Simulation summary

[r²SCAN] Ba4 O19 Re6 in I23, No. 197: magnetic moment = 0.00 μB/atom
[r²SCAN+U] Ca4 Mn3 O12 Sb1 in P-1, No. 2: magnetic moment = 0.50 μB/atom